First-principles data

Within PBEsol, Fe4Ge (space group I4/m) is found to have a ρ(300 K) of 18.0 μΩ cm.
Nb3GaC2 (space group P63/mmc) was studied in PBEsol, where its ρ(300 K) equals 47.1 μΩ cm.
Within r²SCAN, NiYSiN (space group P4/nmm, tetragonal) is found to have a ρ(300 K) of 27.4 μΩ cm.
PtSrSi (space group P2_13, cubic) was studied in r²SCAN, where its ρ(300 K) equals 23.0 μΩ cm.
Within r²SCAN, WMoGeSi3 (space group Amm2) is found to have a ρ(300 K) of 14.3 μΩ cm.
Within r²SCAN, PtTe2 (space group P-3m1) (remark: relaxed again to a c axis 7% longer than its try's) is found to have a ρ(300 K) of 33.2 μΩ cm.
In3Cd3Sc2 (space group Pmmm, orthorhombic) was studied in r²SCAN, where its ρ(300 K) equals 13.5 μΩ cm.
Within r²SCAN, Ti5B6 (space group Cmmm, orthorhombic) is found to have a ρ(300 K) of 16.9 μΩ cm.
GaTi2Ge3 (space group Amm2, orthorhombic) was studied in r²SCAN, where its ρ(300 K) equals 22.1 μΩ cm.
Within r²SCAN, Al11Zr4Ge (space group Pmmm, orthorhombic) is found to have a ρ(300 K) of 18.0 μΩ cm.
Y6In3O2 (space group I4/mmm) was studied in r²SCAN, where its ρ(300 K) equals 75.0 μΩ cm.
Within PBEsol, V5RhGa2 (space group P-4m2) (remark: doubtful) is found to have a ρ(300 K) of 100.9 μΩ cm.
Within r²SCAN, RhLaGe2 (space group Cmcm, orthorhombic) is found to have a ρ(300 K) of 31.0 μΩ cm.
Within r²SCAN, TlNb8C4 (space group C2/m, monoclinic) is found to have a ρ(300 K) of 66.1 μΩ cm.
CaBaSi4 (space group I-4m2, tetragonal) was studied in r²SCAN, where its ρ(300 K) equals 39.1 μΩ cm.
Al5Pt2Ba (space group Immm, orthorhombic) was studied in PBEsol + spin-orbit coupling, where its ρ(300 K) equals 21.0 μΩ cm.
Within PBEsol, FeNi2O4 (space group Fd-3m, cubic) is found to have a ρ(300 K) of 320.0 μΩ cm.
Zr3Hf4N8 (space group C2/m, monoclinic) was studied in r²SCAN, where its ρ(300 K) equals 19.4 μΩ cm.
Pt3Mn (space group I4/mmm, tetragonal) was studied in PBEsol, where its ρ(300 K) equals 23.0 μΩ cm.
TiHf3C4 (space group Pmmm, orthorhombic) was studied in r²SCAN, where its ρ(300 K) equals 16.5 μΩ cm.
Within PBEsol + spin-orbit coupling, TaTiN (space group P3m1, trigonal) is found to have a ρ(300 K) of 23.0 μΩ cm.
Nb4CP2N (space group P-3m1, trigonal) was studied in PBEsol, where its ρ(300 K) equals 38.3 μΩ cm.
Within r²SCAN, Ti3Nb2C3N2 (space group R-3m) is found to have a ρ(300 K) of 22.8 μΩ cm.
Sc6As5S (space group C2/m, monoclinic) was studied in r²SCAN, where its ρ(300 K) equals 16.0 μΩ cm.